{"compound": "Rb₃Y₂ScSe₃S₃", "space_group": "C2/m", "method": "DFT-r2SCAN", "net magnetic moment μ [μB per atom]": 0.00}
{"compound": "K2VBr6", "space_group": "C2/m", "system": "(001) surface, 11.8 Å film", "method": "DFT-r2SCAN", "net magnetic moment μ [μB per atom]": 0.11}
{"compound": "Li5UO6", "space_group": "C2/m", "method": "DFT-r2SCAN", "net magnetic moment μ [μB per atom]": 0.08}
{"compound": "K₂Np₂Se₅", "space_group": "Cmce", "method": "r2SCAN+rVV10", "net magnetic moment μ [μB per atom]": 0.67}
{"compound": "Ba₂BiFeS₅", "space_group": "Pnma", "method": "DFT-r2SCAN", "remark": "in its own antiferromagnetic order", "net magnetic moment μ [μB per atom]": 0.00}
{"compound": "CuZrF₆", "space_group": "I4/mmm", "method": "DFT-r2SCAN", "net magnetic moment μ [μB per atom]": 0.12}
{"compound": "Sc₂Ru₃Co", "space_group": "R3̄m", "system": "-1% [0001] uniaxial strain", "method": "DFT-HSE06", "net magnetic moment μ [μB per atom]": 0.13}
{"compound": "Sn₃O₄", "space_group": "P2₁/c", "method": "DFT-r2SCAN", "net magnetic moment μ [μB per atom]": 0.00}
{"compound": "Ba₂FeN₂", "space_group": "C2/m", "method": "DFT-r2SCAN", "net magnetic moment μ [μB per atom]": 0.00}
{"compound": "Sr₁₅BeIn₁₆O₄₀", "space_group": "P1", "method": "r2SCANh", "net magnetic moment μ [μB per atom]": 0.00}
{"compound": "CsRbOsF₆", "space_group": "P312", "method": "DFT-r2SCAN", "net magnetic moment μ [μB per atom]": 0.22}
{"compound": "Sc₂Fe", "space_group": "I4/mmm", "method": "DFT-r2SCAN", "remark": "the magnetic order is undecided", "net magnetic moment μ [μB per atom]": 0.00}
{"compound": "NiMnCr2O6", "space_group": "R3", "method": "r2SCAN+U", "net magnetic moment μ [μB per atom]": 0.70}
{"compound": "CsNpS₃", "space_group": "Pm3̄m", "method": "r2SCAN+rVV10", "net magnetic moment μ [μB per atom]": 0.40}
{"compound": "MnSeF", "space_group": "P3m1", "system": "strained +0.75% in shear between [112̄0] and [11̄00]", "method": "DFT-r2SCAN", "net magnetic moment μ [μB per atom]": 1.33}
{"compound": "Ca₄BiBr₅", "space_group": "Cmmm", "method": "r2SCAN+rVV10", "net magnetic moment μ [μB per atom]": 0.00}
{"compound": "Sr₈InAl₂", "space_group": "Immm", "method": "DFT-r2SCAN", "net magnetic moment μ [μB per atom]": 0.06}
{"compound": "Co₂Pd₃(101̄1)", "space_group": "R3̄m", "system": "6.9 Å slab", "method": "DFT-r2SCAN", "net magnetic moment μ [μB per atom]": 1.00}
{"compound": "Ti₃Nb₃Sn₂", "space_group": "R32", "method": "DFT-r2SCAN", "net magnetic moment μ [μB per atom]": 0.21}
{"compound": "Ba₃YCr₄(PO₄)₈", "space_group": "C2", "method": "r2SCAN+U", "remark": "the magnetic order is undecided", "net magnetic moment μ [μB per atom]": 0.19}
{"compound": "HfNi₂Al₅", "space_group": "I4/mmm", "method": "r2SCAN+rVV10", "net magnetic moment μ [μB per atom]": 0.00}
{"compound": "ScMgB₄", "space_group": "Immm", "method": "DFT-r2SCAN", "net magnetic moment μ [μB per atom]": 0.00}
{"compound": "ordered In₀.₅GaAl₀.₅O₃", "space_group": "C2/c", "method": "DFT-r2SCAN", "net magnetic moment μ [μB per atom]": 0.00}
{"compound": "BaYZrN₃", "space_group": "C2/c", "method": "HSEsol", "net magnetic moment μ [μB per atom]": 0.00}